DFT results

| Formula | Space group | Method | Result |
|---|---|---|---|
| Pt-Zn-Ga compound Pt₁₂Zn₃Ga | P4/mmm | r²SCAN | real dielectric function ε_1(633 nm) 2.0; ε_2 at 633 nm 30 |
| Ta-Tc compound Ta₈Tc | I4/mmm | r²SCAN | λ at the reflectance dip 610 nm; reflectivity at the bottom of the spectral dip 48 % |